Simulation summary

Calculations on ScGaAl₂O₆ [Pna2₁, no. 33] with r2SCAN meta-GGA yield a volume of 10.1 Å³ per atom.

With r2SCAN meta-GGA, we obtain for HfTi₂PdNi₃P₄ [Pm, no. 6] (at a pressure of 4 GPa) a volume of 13.8 Å³ per atom.

Calculations on BaCaI4 [P2/m] with r²SCAN+rVV10 yield a volume of 45.6 Å³ per atom.

Calculations on Mg2WO5 [Cmcm] with HSE06 hybrid DFT yield a volume of 12.0 Å³ per atom.

Calculations on NbMnCoIr [Pmmm, no. 47] with r2SCAN meta-GGA yield a volume of 14.5 Å³ per atom.

Calculations on Ta₃Rh [Fm-3m, no. 225] with MACE-MPA-0 (machine-learned potential) yield a volume of 17.0 Å³ per atom.

With r2SCAN meta-GGA, we obtain for Mg2SnSiN4 [I-42m] a volume of 12.1 Å³ per atom.

With r2SCAN meta-GGA, we obtain for Sr₂Zn₄In₃Al [P-4m2, no. 115] a volume of 23.0 Å³ per atom.

Calculations on MgV2Se4 [C2/m] with GGA-PBEsol yield a volume of 18.5 Å³ per atom.

With r²SCAN+SOC, we obtain for TiTaVC₂ [C2, no. 5] a volume of 12.0 Å³ per atom.

With HSEsol, we obtain for olivine-type Mg₂GeSe₄ a volume of 23.4 Å³ per atom.

Calculations on Sc₂Fe₂CSn₂ [C2/m, no. 12] with r2SCAN meta-GGA yield a volume of 17.2 Å³ per atom.